Calculated properties

formula & symmetry & theory & remark & result \\
\hline
cubic Ba2FeNbO6 (barium iron niobate) & Fm-3m & DFT (r2SCAN) & not the ground state & unit cell volume 534.1 Å³; number of atoms in the cell 40 \\
tetragonal LiS (lithium disulfide) & I4/mcm & hybrid DFT (HSE06) & - & unit cell volume 329.6 Å³; number of atoms in the cell 16 \\
hexagonal Co2 Hf3 Zn3 & P-62m & DFT (PBEsol) & - & unit cell volume 125.8 Å³; number of formula units Z 1; volume per atom 15.73 Å³ \\
HfTiSn2S8 & C2/m & DFT (PBE) & - & unit cell volume 558.4 Å³; number of formula units Z 2 \\
W2O2I5Br3 & P1 & vdW-DF2 & - & unit cell volume 399.2 Å³; number of atoms in the cell 12; volume per atom 33.27 Å³ \\
tetragonal Ga1 Hf1 Ir2 & I4/mmm & MS1 & - & unit cell volume (8 atoms) 122.3 Å³ \\
monoclinic C1 Ge4 Sn1 & Cm & DFT (r2SCAN) & - & unit cell volume (Z = 4) 501.2 Å³ \\
rhombohedral Ge8 Si5 Sn3 & R3m & PET-OMAD-S (machine-learned potential) & - & unit cell volume (hexagonal axes) 1142 Å³; number of atoms in the cell 48 \\
rhombohedral Li3AlF6 (lithium hexafluoroaluminate) & R-3 & DFT (PBEsol) & - & unit cell volume (hexagonal axes) 282.0 Å³; number of atoms in the cell 30; volume per atom 9.400 Å³ \\
tetragonal Rb2 S4 Sn1 Zn1 & I-4 & DFT (r2SCAN) & - & unit cell volume (Z = 2) 455.7 Å³ \\
cubic La3 Pb1 & Pm-3m & DFT (PBEsol) & - & unit cell volume 124.0 Å³; number of formula units Z 1; volume per atom 31.01 Å³ \\
Ru3Ni & Pmm2 & LAK & - & unit cell volume (Z = 1) 53.61 Å³ \\
rhombohedral In1 Se3 Y1 & R3m & vdW-DF & - & unit cell volume (hexagonal axes) 473.2 Å³; number of atoms in the cell 15 \\
orthorhombic Ge2 Pb1 Si1 & Pmm2 & PET-OMAD-S (machine-learned potential) & - & unit cell volume 104.1 Å³; number of formula units Z 1 \\
tetragonal Co2 Ga2 Ir1 Ni3 & P-4m2 & CHGNet 0.3.0 (machine-learned potential) & doubtful: it relaxed to a cell whose proportions differ from the given one's by over 8% & unit cell volume 95.58 Å³; number of formula units Z 1 \\
tetragonal Mo2 Pt1 Rh1 & I4/mmm & MACE-MPA-0 (machine-learned potential) & - & unit cell volume 120.9 Å³; number of formula units Z 2; volume per atom 15.12 Å³ \\
scrutinyite-type tin dioxide & - & PET-MAD-S 1.6 (machine-learned potential) & - & unit cell volume 142.5 Å³; number of atoms in the cell 12 \\
rhombohedral Ba2 Fe6 O11 & R3 & r2SCAN+U & - & unit cell volume (hexagonal axes, Z = 3) 816.2 Å³ \\
orthorhombic Hg6 S2 Se1 Te3 & Pmmm & PET-OMAD-S (machine-learned potential) & - & unit cell volume 290.8 Å³; number of atoms in the cell 12; volume per atom 24.23 Å³ \\
Ti5ZnBi3 & P63/mcm & DFT (r2SCAN) & - & unit cell volume (18 atoms) 340.4 Å³ \\
ZrNbSn & I4/mmm & MACE-MPA-0 (machine-learned potential) & - & unit cell volume 256.3 Å³; number of formula units Z 4; volume per atom 21.36 Å³ \\
orthorhombic Au1 Pt5 & Cmmm & DFT (PBEsol) & - & unit cell volume (12 atoms) 183.9 Å³ \\
tetragonal NbSe2 (niobium diselenide) & I4_1/a & MACE-MPA-0 (machine-learned potential) & doubtful & unit cell volume (48 atoms) 1143 Å³ \\
wulfenite (lead molybdate) & - & DFT (PBEsol) & - & unit cell volume 352.6 Å³; number of atoms in the cell 24; volume per atom 14.69 Å³ \\